{"compound": "kullerudite (nickel diselenide)", "system": "Co dopant on a Ni site (CoNi), sublattice concentration 1/8", "method": "r2SCAN", "energy of substitution [eV]": 0.0}
{"compound": "LaZnSbS", "space_group": "R-3m, #166", "system": "Sc dopant on a La site (ScLa), sublattice concentration 1/8", "method": "r2SCAN", "energy of substitution [eV]": 1.3}